Compound	Symmetry	Functional	Bulk modulus [GPa]	Rigidity modulus [GPa]	Young's modulus [GPa]
KAgMgTe2	P3m1	r²SCAN+rVV10	28	13	34
Na2Ca(CO3)2	P1	DFT-PBEsol	45	20	51